Simulation summary

Within r²SCAN+D3(BJ), SrZnO2 (strontium zinc oxide) (space group P3121) is found to have a cell volume V of 180.0 Å³ and a number of atoms in the cell of 12.

Within HSE12, NiWV2 (space group P4/mmm) (remark: doubtful: the cells may be in different spin or electronic states, so their differences needn't come from the stated change) is found to have a cell volume V (Z = 1) of 52.52 Å³ and a volume per atom of 13.13 Å³.

Within GGA-PBEsol, ZrSnMg2O6 (space group I4/m) is found to have a cell volume V (Z = 2) of 242.2 Å³.

Within SG4, Rh2TiGe (space group I4/mmm) is found to have a cell volume V of 111.0 Å³ and a number of atoms in the cell of 8.

MgCaBa (space group P4/nmm) was studied in PET-OMAD-S (machine-learned potential), where its cell volume V equals 237.0 Å³ and its number of atoms in the cell equals 6.

Within r²SCANh, CeCrOsO6 (space group P312) is found to have a cell volume V of 109.4 Å³ and a number of atoms in the cell of 9.

NiPd2Co2 (space group I4mm) was studied in GGA-PBEsol, where its cell volume V equals 121.8 Å³, its number of formula units Z equals 2 and its volume per atom equals 12.18 Å³.

Within r²SCAN+rVV10, CoCuTe4 (space group P21/c) is found to have a cell volume V (12 atoms) of 266.8 Å³.

Pb2SiN2Cl2 (space group C2/m) was studied in rVV10, where its cell volume V equals 312.3 Å³, its number of formula units Z equals 2 and its volume per atom equals 22.31 Å³.

Within PET-OMat-S (machine-learned potential), AlMoTi (space group P3m1) is found to have a cell volume V of 48.74 Å³ and a number of atoms in the cell of 3.

NbTa2 (space group P-3m1) was studied in revPBE, where its cell volume V (3 atoms) equals 55.36 Å³.

Within r²SCAN+rVV10, Tl5Te3 (space group I4/mcm) is found to have a cell volume V of 1015 Å³ and a number of atoms in the cell of 32.

Within GGA-PBE, RuTaAs (space group F-43m) is found to have a cell volume V of 212.8 Å³, a number of atoms in the cell of 12 and a volume per atom of 17.73 Å³.

Within r²SCAN, BaCl3 (space group P21/m) is found to have a cell volume V (Z = 2) of 255.0 Å³.

Within vdW-DF3-opt2, monoclinic indium monoselenide is found to have a cell volume V of 211.1 Å³ and a number of atoms in the cell of 8.

Ti2Ni-type RhHf2 was studied in r²SCAN, where its cell volume V (96 atoms) equals 1862 Å³.

Cu2WV (space group P-1) was studied in r²SCAN, where its cell volume V (80 atoms) equals 1050 Å³.

Ti8ScN11 (space group C2/m) was studied in r²SCAN, where its cell volume V equals 426.8 Å³ and its number of atoms in the cell equals 40.

Within AM05, B2 CuSc is found to have a cell volume V of 33.31 Å³ and a number of formula units Z of 1.

Within GGA-PBEsol, CuSrCl4 (space group I4/mcm) (remark: not the ground state) is found to have a cell volume V of 578.2 Å³, a number of formula units Z of 4 and a volume per atom of 24.09 Å³.

VHfGe4 (space group C2/m) was studied in LDA, where its cell volume V (Z = 2) equals 188.4 Å³.

Within GGA-PBEsol, Au3AlGa2Se6 (space group C2/m) is found to have a cell volume V of 553.5 Å³ and a number of formula units Z of 2.

Within r²SCAN, Pb2Pd3P (space group Cmc21) is found to have a cell volume V of 466.3 Å³ and a number of atoms in the cell of 24.

HfCaLi2F8 (space group I-4) was studied in r²SCAN, where its cell volume V equals 271.9 Å³ and its number of formula units Z equals 2.